First-principles data

DFT (r2SCAN) gives intermetallic La₈RuSn₂ [C2/m, No. 12] an unscreened Drude plasma energy of 2.29 eV, a lowest principal unscreened plasma frequency of 1.85 eV, an energy of the lowest plasmon mode of 11.19 eV, a plasmonic quality factor −ε_1/ε_2 at 633 nm of 0.03, a total solar absorptance of an opaque surface of 41 % and a daylight transmittance of a 10 nm film of 22 %.
DFT (r2SCAN) gives intermetallic ScIrGa₄ [Cmcm, No. 63] an unscreened Drude plasma energy of 4.68 eV, a lowest principal unscreened plasma frequency of 3.51 eV, an energy of the lowest plasmon mode of 15.10 eV, a plasmonic quality factor −ε_1/ε_2 at 633 nm of 0.05, a total solar absorptance of an opaque surface of 38 % and a daylight transmittance of a 10 nm film of 18 %.
DFT (r2SCAN) predicts that La6RuRh2Ir [R3] has an unscreened Drude plasma energy of 2.66 eV, a lowest principal unscreened plasma frequency of 2.48 eV, an energy of the lowest plasmon mode of 9.89 eV, a total solar absorptance of an opaque surface of 47 %, a daylight transmittance of a 10 nm film of 24 % and a width of the hyperbolic region of 0.00 eV.
DFT (r2SCAN) predicts that Ba2Zn5Ge [Cmcm] has an unscreened Drude plasma energy of 2.41 eV, a lowest principal unscreened plasma frequency of 2.12 eV, an energy of the lowest plasmon mode of 10.49 eV, a plasmonic quality factor −ε_1/ε_2 at 633 nm of 0.42, a total solar absorptance of an opaque surface of 40 % and a daylight transmittance of a 10 nm film of 30 %.
DFT (r2SCAN) gives TiTaSi₂As₂ [P4mm, No. 99] an unscreened Drude plasma energy of 3.64 eV, a lowest principal unscreened plasma frequency of 2.07 eV, an energy of the lowest plasmon mode of 20.23 eV, a total solar absorptance of an opaque surface of 51 %, a daylight transmittance of a 10 nm film of 20 % and a width of the hyperbolic region of 0.00 eV.
DFT (r2SCAN) predicts that intermetallic ScRuCuGa [F-43m, No. 216] has an unscreened Drude plasma energy of 5.44 eV, an energy of the lowest plasmon mode of 14.83 eV, a total solar absorptance of an opaque surface of 42 %, a daylight transmittance of a 10 nm film of 30 % and an average interband contribution to Im(ε) in the 800–2500 nm range of 30.
DFT (r2SCAN) gives intermetallic NiPtGa₆ [C2/m, No. 12] an unscreened Drude plasma energy of 6.17 eV, a lowest principal unscreened plasma frequency of 5.78 eV, an energy of the lowest plasmon mode of 14.78 eV, a plasmonic quality factor −ε_1/ε_2 at 633 nm of 0.59, a total solar absorptance of an opaque surface of 29 % and a daylight transmittance of a 10 nm film of 20 %.
DFT (r2SCAN) predicts that La3Mg7Ge4 [C2/m] has an unscreened Drude plasma energy of 1.91 eV, a lowest principal unscreened plasma frequency of 1.72 eV, an energy of the lowest plasmon mode of 13.12 eV, a total solar absorptance of an opaque surface of 46 %, a daylight transmittance of a 10 nm film of 22 % and a width of the hyperbolic region of 0.00 eV.
DFT (r2SCAN) predicts that LaY2Mg3RhIr2 [Amm2] has an unscreened Drude plasma energy of 3.10 eV, a lowest principal unscreened plasma frequency of 2.88 eV, an energy of the lowest plasmon mode of 11.93 eV, a total solar absorptance of an opaque surface of 40 %, a daylight transmittance of a 10 nm film of 22 % and a width of the hyperbolic region of 0.00 eV.
DFT (r2SCAN) predicts that lanthanum gallium germanide (La₃Ga₂Ge₂) [C2/m, No. 12] has an unscreened Drude plasma energy of 2.71 eV, a lowest principal unscreened plasma frequency of 2.44 eV, an energy of the lowest plasmon mode of 13.58 eV, a total solar absorptance of an opaque surface of 51 %, a daylight transmittance of a 10 nm film of 25 % and a width of the hyperbolic region of 0.00 eV.
r²SCAN+rVV10 predicts that TaPtSe5 [Cmcm] has an unscreened Drude plasma energy of 2.83 eV, a lowest principal unscreened plasma frequency of 0.53 eV, an energy of the lowest plasmon mode of 9.37 eV, a total solar absorptance of an opaque surface of 56 %, a daylight transmittance of a 10 nm film of 36 % and a width of the hyperbolic region of 0.42 eV.
DFT (r2SCAN) gives Cr3IrN [Pm-3m] an unscreened Drude plasma energy of 4.78 eV, an energy of the lowest plasmon mode of 11.63 eV, a total solar absorptance of an opaque surface of 39 %, a daylight transmittance of a 10 nm film of 16 % and an average interband contribution to Im(ε) in the 800–2500 nm range of 41.